compound & symmetry & functional & result \\
\hline
GdYV2O8 & I-4m2 & r2SCAN & Gd 5d PDOS per atom integrated over occupied states 1.1; DOS-weighted average of E − E_VBM over occupied Gd 5d states -2.54 eV; Gd 4f PDOS per atom integrated over occupied states 7.1; DOS-weighted average of E − E_VBM over occupied Gd 4f states -1.82 eV; Y 4d PDOS per atom integrated over occupied states 1.1; DOS-weighted average of E − E_VBM over occupied Y 4d states -2.54 eV \\
Fe4P12Pa & Im-3 & r2SCAN & P 3p PDOS per atom integrated over occupied states 3.4; DOS-weighted average of E − E_VBM over occupied P 3p states -4.89 eV \\
Bi3O7Sc & C222_1 & r2SCAN & O 2p PDOS per atom integrated over occupied states 5.0; normalized first moment of the occupied O 2p projected density of states about EF -3.09 eV \\
Sc4FeAu3 & P4/mmm & r2SCAN & Sc 3d PDOS per atom integrated over occupied states 1.9; normalized first moment of the occupied Sc 3d projected density of states about EF -2.09 eV; Fe 3d PDOS per atom integrated over occupied states 6.9; normalized first moment of the occupied Fe 3d projected density of states about EF -1.91 eV; Au 5d PDOS per atom integrated over occupied states 9.6; normalized first moment of the occupied Au 5d projected density of states about EF -5.23 eV \\
C11H13Cl2N3OPt & P-1 & r²SCAN+rVV10 & C 2p PDOS per atom integrated over occupied states 2.7; DOS-weighted average of E − E_VBM over occupied C 2p states -5.31 eV; O 2p PDOS per atom integrated over occupied states 4.6; DOS-weighted average of E − E_VBM over occupied O 2p states -3.88 eV; Cl 3p PDOS per atom integrated over occupied states 5.5; DOS-weighted average of E − E_VBM over occupied Cl 3p states -2.22 eV \\
RbTa3O6(TeO3)2 & Pbcm & r2SCAN & Rb 4p PDOS per atom integrated over occupied states 6.0; DOS-weighted average of E − E_VBM over occupied Rb 4p states -8.61 eV; Ta 5d PDOS per atom integrated over occupied states 2.3; DOS-weighted average of E − E_VBM over occupied Ta 5d states -3.72 eV; Te 5s PDOS per atom integrated over occupied states 1.4; DOS-weighted average of E − E_VBM over occupied Te 5s states -7.81 eV \\
K2O12P4Zn & Cc & r2SCAN & K 3p PDOS per atom integrated over occupied states 6.0; DOS-weighted average of E − E_VBM over occupied K 3p states -10.58 eV; Zn 3d PDOS per atom integrated over occupied states 10; DOS-weighted average of E − E_VBM over occupied Zn 3d states -3.26 eV; P 3p PDOS per atom integrated over occupied states 1.1; DOS-weighted average of E − E_VBM over occupied P 3p states -5.59 eV \\
Ga7Y2 & P-3m1 & r2SCAN & Y 4d PDOS per atom integrated over occupied states 2.1; normalized first moment of the occupied Y 4d projected density of states about EF -2.61 eV; Ga 4s PDOS per atom integrated over occupied states 1.0; normalized first moment of the occupied Ga 4s projected density of states about EF -6.66 eV; Ga 4p PDOS per atom integrated over occupied states 2.1; normalized first moment of the occupied Ga 4p projected density of states about EF -3.88 eV \\
Sc2MgInC & P4/mmm & r2SCAN & C 2p PDOS per atom integrated over occupied states 3.7; normalized first moment of the occupied C 2p projected density of states about EF -2.34 eV \\
zinc orthosilicate-III & - & r2SCAN & Zn 3d PDOS per atom integrated over occupied states 9.9; DOS-weighted average of E − E_VBM over occupied Zn 3d states -4.03 eV; Si 3p PDOS per atom integrated over occupied states 0.9; DOS-weighted average of E − E_VBM over occupied Si 3p states -4.28 eV; O 2p PDOS per atom integrated over occupied states 5.3; DOS-weighted average of E − E_VBM over occupied O 2p states -2.87 eV \\
Ge2In3PtY3 & P-62m & r2SCAN & Y 4d PDOS per atom integrated over occupied states 2.1; normalized first moment of the occupied Y 4d projected density of states about EF -2.74 eV; Pt 5d PDOS per atom integrated over occupied states 9.0; normalized first moment of the occupied Pt 5d projected density of states about EF -4.05 eV; In 5s PDOS per atom integrated over occupied states 1.0; normalized first moment of the occupied In 5s projected density of states about EF -6.66 eV \\
F6Hg2TcTl & P2_1/m & r²SCAN+rVV10 & Tl 6s PDOS per atom integrated over occupied states 1.9; DOS-weighted average of E − E_VBM over occupied Tl 6s states -3.48 eV; Tl 6p PDOS per atom integrated over occupied states 0.6; DOS-weighted average of E − E_VBM over occupied Tl 6p states -4.17 eV; Hg 5d PDOS per atom integrated over occupied states 10; DOS-weighted average of E − E_VBM over occupied Hg 5d states -6.12 eV \\
Cs5I4N2 & P2/m & r²SCAN+rVV10 & Cs 5p PDOS per atom integrated over occupied states 6.0; DOS-weighted average of E − E_VBM over occupied Cs 5p states -10.59 eV; N 2p PDOS per atom integrated over occupied states 3.4; DOS-weighted average of E − E_VBM over occupied N 2p states -7.04 eV; I 5p PDOS per atom integrated over occupied states 5.7; DOS-weighted average of E − E_VBM over occupied I 5p states -4.05 eV \\
Ra2Cu(OH)6 & P21/c & r²SCAN+U & Cu 3d PDOS per atom integrated over occupied states 9.2; DOS-weighted average of E − E_VBM over occupied Cu 3d states -3.30 eV; O 2p PDOS per atom integrated over occupied states 5.2; DOS-weighted average of E − E_VBM over occupied O 2p states -2.73 eV; H 1s PDOS per atom integrated over occupied states 0.3; DOS-weighted average of E − E_VBM over occupied H 1s states -5.54 eV \\
N3V32 & P2/m & r2SCAN & V 3d PDOS per atom integrated over occupied states 3.9; normalized first moment of the occupied V 3d projected density of states about EF -1.41 eV; N 2p PDOS per atom integrated over occupied states 4.1; normalized first moment of the occupied N 2p projected density of states about EF -6.00 eV \\
Zr2CuAg & P4mm & r2SCAN & Zr 4d PDOS per atom integrated over occupied states 3.1; normalized first moment of the occupied Zr 4d projected density of states about EF -1.66 eV; Cu 3d PDOS per atom integrated over occupied states 9.7; normalized first moment of the occupied Cu 3d projected density of states about EF -3.23 eV; Ag 4d PDOS per atom integrated over occupied states 9.7; normalized first moment of the occupied Ag 4d projected density of states about EF -5.59 eV \\
AgAuInPd & F-43m & r2SCAN & In 5s PDOS per atom integrated over occupied states 1.2; normalized first moment of the occupied In 5s projected density of states about EF -6.37 eV; In 5p PDOS per atom integrated over occupied states 2.4; normalized first moment of the occupied In 5p projected density of states about EF -3.65 eV \\
CH6BeCl3P & Pc & r²SCAN+rVV10 & C 2p PDOS per atom integrated over occupied states 3.6; DOS-weighted average of E − E_VBM over occupied C 2p states -4.00 eV; P 3p PDOS per atom integrated over occupied states 2.9; H 1s PDOS per atom integrated over occupied states 0.8; DOS-weighted average of E − E_VBM over occupied H 1s states -4.76 eV; Cl 3p PDOS per atom integrated over occupied states 5.5 \\
Al4NiPt3Y2 & P-4m2 & r2SCAN & Al 3p PDOS per atom integrated over occupied states 2.3; normalized first moment of the occupied Al 3p projected density of states about EF -3.40 eV \\
La3RuTe & Pnma & r²SCAN+rVV10 & La 5d PDOS per atom integrated over occupied states 2.2; normalized first moment of the occupied La 5d projected density of states about EF -2.08 eV; La 4f PDOS per atom integrated over occupied states 0.2; normalized first moment of the occupied La 4f projected density of states about EF -1.93 eV; Ru 4d PDOS per atom integrated over occupied states 7.3; normalized first moment of the occupied Ru 4d projected density of states about EF -2.29 eV \\
Nb2Ta9 & C2/m & r2SCAN & Ta 5d PDOS per atom integrated over occupied states 4.0; normalized first moment of the occupied Ta 5d projected density of states about EF -1.69 eV; Nb 4d PDOS per atom integrated over occupied states 4.4; normalized first moment of the occupied Nb 4d projected density of states about EF -1.70 eV \\
Lu2O5Ti & Cmcm & r2SCAN & Lu 5d PDOS per atom integrated over occupied states 1.2; DOS-weighted average of E − E_VBM over occupied Lu 5d states -2.83 eV; Lu 4f PDOS per atom integrated over occupied states 14; DOS-weighted average of E − E_VBM over occupied Lu 4f states -1.59 eV; Ti 3d PDOS per atom integrated over occupied states 1.9; DOS-weighted average of E − E_VBM over occupied Ti 3d states -3.14 eV \\
Al4IrNiRu2 & R-3m & r2SCAN & Ni 3d PDOS per atom integrated over occupied states 8.9; normalized first moment of the occupied Ni 3d projected density of states about EF -2.34 eV; Ru 4d PDOS per atom integrated over occupied states 7.7; normalized first moment of the occupied Ru 4d projected density of states about EF -2.56 eV; Ir 5d PDOS per atom integrated over occupied states 8.2; normalized first moment of the occupied Ir 5d projected density of states about EF -3.47 eV \\
Sc5NiTe2 & Pbam & r2SCAN & Te 5p PDOS per atom integrated over occupied states 4.6; normalized first moment of the occupied Te 5p projected density of states about EF -4.87 eV \\
N2Sb3Sr9 & P-3m1 & r²SCAN+rVV10 & Sb 5s PDOS per atom integrated over occupied states 1.8; normalized first moment of the occupied Sb 5s projected density of states about EF -9.89 eV; Sb 5p PDOS per atom integrated over occupied states 4.9; normalized first moment of the occupied Sb 5p projected density of states about EF -3.10 eV; N 2p PDOS per atom integrated over occupied states 4.9; normalized first moment of the occupied N 2p projected density of states about EF -2.98 eV \\
Ge2Hf2Ir & C2/m & r2SCAN & Ge 4p PDOS per atom integrated over occupied states 3.0; normalized first moment of the occupied Ge 4p projected density of states about EF -3.98 eV \\
Au6Ge2Bi & C2/m & r2SCAN & Bi 6s PDOS per atom integrated over occupied states 2.0; normalized first moment of the occupied Bi 6s projected density of states about EF -11.01 eV; Bi 6p PDOS per atom integrated over occupied states 3.1; normalized first moment of the occupied Bi 6p projected density of states about EF -3.35 eV \\
Cu9LaNi3 & C2/m & r2SCAN & Cu 3d PDOS per atom integrated over occupied states 9.8; normalized first moment of the occupied Cu 3d projected density of states about EF -3.07 eV \\
Nb2Pd6Pt & C2/m & r2SCAN & Nb 4d PDOS per atom integrated over occupied states 4.0; normalized first moment of the occupied Nb 4d projected density of states about EF -3.15 eV; Pd 4d PDOS per atom integrated over occupied states 9.2; normalized first moment of the occupied Pd 4d projected density of states about EF -3.27 eV; Pt 5d PDOS per atom integrated over occupied states 8.9; normalized first moment of the occupied Pt 5d projected density of states about EF -3.98 eV \\
In2Pt2RuSnY3 & Amm2 & r2SCAN & Y 4d PDOS per atom integrated over occupied states 2.0; normalized first moment of the occupied Y 4d projected density of states about EF -2.60 eV; Ru 4d PDOS per atom integrated over occupied states 7.5; normalized first moment of the occupied Ru 4d projected density of states about EF -1.85 eV; Pt 5d PDOS per atom integrated over occupied states 9.0; normalized first moment of the occupied Pt 5d projected density of states about EF -3.40 eV \\
IrLa3Zn & Fmmm & r2SCAN & Zn 3d PDOS per atom integrated over occupied states 9.9; normalized first moment of the occupied Zn 3d projected density of states about EF -7.09 eV \\
Ge3Hf4Mo & I4/mcm & r2SCAN & Ge 4p PDOS per atom integrated over occupied states 3.0; normalized first moment of the occupied Ge 4p projected density of states about EF -3.54 eV \\